| Crystal | Symmetry | System | Method | Remark | Electronic heat capacity coefficient γ [mJ/(mol K²)] | experiment |
|---|---|---|---|---|---|---|
| ZrRh | Pm-3m, No. 221 | - | PBEsol+DMFT | - | 4.620 | - |
| IrRhSrGe2 | I-4m2, No. 119 | +1% biaxial strain in the (110) plane | PBEsol+DMFT | - | 3.060 | - |
| ZnCoZr | P-62m, No. 189 | - | PBEsol+DMFT | - | 8.208 | - |
| InRh2Mg | Fm-3m, No. 225 | on the lattice of MgNi2In | PBEsol+DMFT | - | 3.120 | - |
| PdRuSi | P4/nmm, No. 129 | - | PBEsol+DMFT | - | 7.890 | - |
| AlCuMo2 | I4/mmm, No. 139 | - | PBEsol+DMFT | - | 5.576 | - |
| Al5Ni2Nb | I4/mmm, No. 139 | - | PBEsol+DMFT | - | 5.136 | - |
| Ga4Ir3Mn | Im-3m, No. 229 | - | PBEsol+DMFT | not the ground state | 30.752 | - |
| AlCoIrTi | F-43m, No. 216 | at 12 GPa | PBEsol+DMFT | - | 18.756 | - |
| VS2 | R-3m, No. 166 | on the lattice of TaS2 | PBEsol+DMFT | - | 19.932 | - |
| GaTi8N4 | I4/m, No. 87 | - | PBEsol+DMFT | - | 22.09 | - |
| AlRh2CaSi | I4mm, No. 107 | at 5 GPa | PBEsol+DMFT | - | 4.685 | - |
| Al2Ru3Si | Cmmm, No. 65 | - | PBEsol+DMFT | - | 9.252 | - |
| CuPtRuNb | Pmmm, No. 47 | - | PBEsol+DMFT | - | 2.296 | - |
| AlV3Nb2 | R-3m, No. 166 | - | PBEsol+DMFT | - | 17.640 | - |
| SmCoSb2 | P4/nmm | (101) surface, 7.8 Å film | PBEsol+DMFT | - | 10.220 | - |
| SnMo2C | P-6m2, No. 187 | on the lattice of Mo2GaC | PBEsol+DMFT | - | 7.560 | - |
| NiPtCuAl3 | Pmm2 | - | PBEsol+DMFT | - | 8.448 | - |
| Al2CoTi | R-3m, No. 166 | (11-20) face, 6.9 Å film | PBEsol+DMFT | - | 28.952 | - |
| HfVW2O10 | Cm | - | PBEsol+DMFT | - | 55.80 | - |
| PdTe5 | P2/m, No. 10 | - | PBEsol+DMFT | - | 5.952 | - |
| FeB | Cmcm | - | PBEsol+DMFT | - | 29.08 | FeB (Pnma): Sommerfeld coefficient = 10.33 mJ/(mol K²) |
| Ti2HfO | - | (100)-oriented film, about 9 Å thick (on the ordered crystal's own axes) | PBEsol+DMFT | - | 9.544 | - |
| CuNiCo | P4/nmm, No. 129 | - | PBEsol+DMFT | - | 29.463 | - |
| PtMn4TaC2 | Immm, No. 71 | - | PBEsol+DMFT | - | 32.272 | - |
| AgCuTiF8 | P3m1, No. 156 | at 8 GPa | PBEsol+DMFT | - | 34.00 | - |
| Co2YGe2 | I4/mmm, No. 139 | - | PBEsol+DMFT | - | 9.705 | - |
| Al3Co2Ti | P4/mmm, No. 123 | (110) face, 4.0 Å film | PBEsol+DMFT | - | 27.840 | - |
| Y2FeGa6 | - | (111) film, about 15 Å thick (on the ordered crystal's own axes), with Zn for the outermost Ga | PBEsol+DMFT | - | 31.671 | - |
| Ga3Co4Ta | I4/mmm, No. 139 | - | PBEsol+DMFT | - | 52.256 | - |
| FeIr3 | P63/mmc | - | PBEsol+DMFT | not the ground state | 21.328 | - |
| Co2CaSi2 | I4/mmm, No. 139 | (100) face, 9.6 Å film | PBEsol+DMFT | - | 11.585 | - |